First-principles data

[DFT-r2SCAN] Ti2NbAlC2 [P63/mmc]: ω_log (r2SCAN) = 31.0 meV, electron–phonon coupling constant times mean square phonon energy in r2SCAN = 488 meV²
[r2SCAN+rVV10] Fm-3m Co2MnAl(110) on a F-43m LiAlSi(110) substrate: shortest distance across the interface = 2.40 Å, interfacial dipole = 0.85 eV
[r2SCAN with spin–orbit coupling] rock-salt aluminium nitride, valence-band holes: maximum PF/τ at 300 K = 23 ×10¹⁰ W/(m K² s), maximum PF/τ at 600 K = 63 ×10¹⁰ W/(m K² s), maximum PF/τ at 900 K = 100 ×10¹⁰ W/(m K² s)
[r2SCAN+rVV10] Cs4OCl2 [C2/m]: distance to the convex hull = 29 meV atom⁻¹, cohesive energy of the solid = 3.06 eV/atom, volumetric mass density = 4.24 g/cc
[r2SCAN+U shifted to the HSE06 gap] ZnMoF6 [#12]: computed onset energy in excess of the band gap Eg = 2.74 eV, direct absorption edge (α = 10 μm⁻¹) = 5.87 eV, direct contribution to the absorption coefficient at 589 nm = 0.00 per μm, maximum theoretical PV efficiency for a 0.5-micrometer-thick absorber (direct absorption only) = 1.1 %
[r2SCAN+rVV10] La5AlSe4 [#87]: Im ε_inter at ħω = 3 eV = 4.1, Im ε_inter at ħω = 5 eV = 6.8
[DFT-r2SCAN] Ga3AlO6 [P-1], neutral Ga vacancy, site 2i at 0.11 0.18 0.7, Ga-rich: formation energy E_f = 9.6 eV
[DFT-PBEsol] nickelous nitrate (Ni(NO3)2) [#2], (001) surface plane: surface formation energy = 0.1 J m-2
[DFT-r2SCAN] dichlorodioxomolybdenum(VI) (MoO2Cl2) [#155]: heat of formation = -1.6 eV/atom [lab value: MoO2Cl2 (phase not stated): formation enthalpy = -717.1 kJ/mol (298 K)]
[r2SCAN+rVV10 with HSE06 band edges] R3m BaTiO3(11-20) deposited on Fddd Sc2Se3(001): hole barrier from BaTiO3 into Sc2Se3 = -2.25 eV, electron barrier from Sc2Se3 into BaTiO3 = 0.17 eV
[r2SCAN+rVV10] Pm-3m ErMg(110) on a C2/m BiSe2(100) substrate: shortest distance across the interface = 2.61 Å, interfacial dipole = -1.69 eV
[r2SCAN with spin–orbit coupling] Cs2ReI5Br [#107]: orbital moment of Br for c-axis magnetisation = 0.002 μB